Q: What does DFT-PBEsol give for Ti5W3 (space group P4/mmm) (remark: doubtful)?
A: The bulk resistivity at room temperature is 77 μΩ-cm.

Task: estimate the DFT-r2SCAN result for ScMgIr2 (space group Fm-3m).
Answer: bulk resistivity at room temperature 4 μΩ-cm

Q: What does DFT-r2SCAN give for La2 Rh1 Si3 (space group #191)?
A: The bulk resistivity at room temperature is 43 μΩ-cm.

Task: estimate the DFT-PBEsol result for Ca1 Ru1 Y2 (space group #123).
Answer: bulk resistivity at room temperature 17 μΩ-cm